Calculated properties

Ba3EuSi8 (space group Cmmm); SevenNet-l3i5 (machine-learned potential); conventional cell volume: 589.0 Å³; number of formula units Z: 2